YAg3S3 (space group #148), holes by HSE06+SOC => maximum power factor divided by relaxation time at 300 K 23 ×10¹⁰ W/(m K² s), maximum power factor divided by relaxation time at 600 K 38 ×10¹⁰ W/(m K² s), maximum power factor divided by relaxation time at 900 K 43 ×10¹⁰ W/(m K² s)
Cu2CdSn3S8 (space group R-3m) by r²SCAN => mh* (ab plane) 0.79 m_0, c-axis hole effective mass 5.5 m_0
Na2BaMg(PO4)2 (space group #147), CB electrons by r²SCAN+SOC => maximum power factor divided by relaxation time at 300 K 2.9 ×10¹⁰ W/(m K² s), maximum power factor divided by relaxation time at 600 K 7.9 ×10¹⁰ W/(m K² s), maximum power factor divided by relaxation time at 900 K 14 ×10¹⁰ W/(m K² s)
GeSb2Te4(0001)/AlP(110) stack by r²SCAN+rVV10 with HSE06 band edges => band offset VBM(GeSb2Te4) − VBM(AlP) 0.973 eV, band offset CBM(GeSb2Te4) − CBM(AlP) -1.06 eV
RbAuBrCl2 (space group #12) by r²SCAN+rVV10 => effective electron mass in the c direction 0.14 m_0, b-axis electron effective mass 0.37 m_0
Sn2TeSe6 (space group #12), Sn(Se) center, lattice site 4i, frac. coords [0.5, 0, 0.74] by r²SCAN+rVV10 with HSE06 band edges (remark: further charges may be stable) => (4+/2+) defect level above the top of the valence band 0.32 eV, (4+/2+) defect level below the bottom of the conduction band 0.28 eV, (2+/0) defect level above the top of the valence band 0.49 eV, (2+/0) defect level below the bottom of the conduction band 0.10 eV
MgZnSnO4 (space group Imma), at 600 K by r²SCAN => upper cut-off frequency enclosing 50% of the integrated spectral thermal conductivity κ(ω) for 100 nm grains 88 cm^-1, upper cut-off frequency enclosing 90% of the integrated spectral thermal conductivity κ(ω) for 100 nm grains 249 cm^-1
SrYAgTe2S (space group #63), CB electrons by r²SCAN+SOC (remark: The undoped crystal's own electrons and holes change the coefficient by 10 μV/K or more up to 10¹⁸ per cm³ at 900 K, and the second set's often at heavier doping and lower temperature too. Those values hang on the gap, and on giving electrons and holes the same relaxation time. r2SCAN usually makes a gap too narrow. HSE06 gives these bands a gap of 1.39 eV) => Seebeck coefficient S at T = 900 K and doping concentration 1e+18 cm⁻³ -568 μV/K, Seebeck coefficient S at T = 900 K and doping concentration 1e+19 cm⁻³ -382 μV/K, Seebeck coefficient S at T = 900 K and doping concentration 1e+20 cm⁻³ -198 μV/K, Seebeck coefficient S at T = 900 K and doping concentration 1e+21 cm⁻³ -70 μV/K
shandite-type Rh3Pb2Se2 by r²SCAN => electric field gradient Vzz at Rh -1.75 ×10²¹ V/m², EFG asymmetry parameter η at the Rh site 0.07, electric field gradient Vzz at Se -4.86 ×10²¹ V/m², EFG asymmetry parameter η at the Se site 0.00
K5OI2Br (space group #71) by r²SCAN+rVV10 => heat of formation -1.58 eV atom⁻¹
NaGe3P3 (space group #26), T = 300 K by r²SCAN => median mean free path of heat-carrying phonons 28 nm, median vg (heat carriers) 2.3 km/s, median phonon lifetime (heat-carrying modes) 11 ps
InSbS4 (space group #10) by r²SCAN+SOC (remark: The undoped crystal's own electrons and holes change the coefficient by 10 μV/K or more up to 10¹⁸ per cm³ at 600 K and up to 10¹⁹ at 900 K, and the second set's often at heavier doping and lower temperature too. Those values, of which some even have their sign reversed, hang on the gap, and on giving electrons and holes the same relaxation time. r2SCAN usually makes a gap too narrow. HSE06 gives these bands a gap of 1.13 eV) => Seebeck coefficient at zero doping and 300 K with 1/τ(E) ∝ DOS(E) -436 μV/K, Seebeck coefficient at zero doping and 600 K with 1/τ(E) ∝ DOS(E) -337 μV/K, Seebeck coefficient at zero doping and 900 K with 1/τ(E) ∝ DOS(E) -296 μV/K
ordered Ga0.2Al0.8Sb (space group #44) by r²SCAN+rVV10 => heat of formation -0.23 eV atom⁻¹
Sc3Au2Al4 (space group #12) by r²SCAN => stiffness coefficient c46 -2.4 GPa
ZrTi5 (space group #65) by r²SCAN => magnetic moment per atom 0.00 μ_B/atom
Rb3AuH4 (space group #59) by r²SCAN => effective mass of holes in the a direction 0.83 m_0, c-axis hole effective mass 2.7 m_0, hole effective mass along [010] 2.9 m_0
Cu3FeS4 (space group #121) by r²SCAN => maximum local magnetic moment 3.27 Bohr magnetons, saturation magnetic polarisation Js 0.25 T, unsigned degree of spin polarisation at EF 79 %, ferromagnetic stabilization energy relative to the lowest competing magnetic order 112 meV per magnetic atom
TiVS2 (space group P-3m1) by r²SCAN-L (remark: doubtful: it includes the strain energy of another functional's geometry) => energy relative to the P-31m ordering 0.426 meV atom⁻¹
Fr2KEuF6 (space group #225) by r²SCAN => E_hull 0.0 meV atom⁻¹, volumetric mass density 5.65 g/cm^3, DFT+SOC formation energy -3.363 eV atom⁻¹
Ba3Mg2Cu2P4 (space group P-3m1) by WC (remark: without LO-TO splitting) => highest optical phonon frequency at Γ 335 cm^-1
Cs6H4S (space group #63) by r²SCAN+rVV10 => average electron effective mass 1.00 m_0
pyrochlore Pt2In2O7, T = 600 K by r²SCAN => lattice thermal conductivity κL 7.4 W/mK, isotopically pure lattice thermal conductivity 7.4 W/mK, lattice thermal conductivity at a crystallite size of 100 nm 4.3 W/mK, phonon thermal diffusivity 2.2 mm²/s, constant-volume heat capacity 3.34 MJ/(m³ K), mode-heat-capacity-weighted average anharmonic linewidth as a percentage of frequency 2.6
Ba2Pd5In3 (space group #72) by r²SCAN => Ba 5d partial density of states at the Fermi level per eV per Ba atom 0.35, Pd 4d partial density of states at the Fermi level per eV per Pd atom 0.23, In 5s partial density of states at the Fermi level per eV per In atom 0.077, In 5p partial density of states at the Fermi level per eV per In atom 0.58
KLiOsBr6 (space group #163) by r²SCAN+rVV10 shifted to the HSE06 gap => calculated offset of the absorption onset above the band gap 0.02 eV, direct absorption onset at α = 10 μm⁻¹ 1.52 eV, direct absorption coefficient at 589 nm 0.00 per μm, ideal solar conversion efficiency of a 0.5 micron thick PV cell without phonon-assisted absorption 17.4 %